When As2BaCd2O8 [No. 148] is calculated with r2SCAN meta-GGA, the D_calc is 5.82 g/cc, the energy above the lowest-energy combination of other phases is 6 meV/atom and the atomization energy per atom is 4.30 eV atom⁻¹.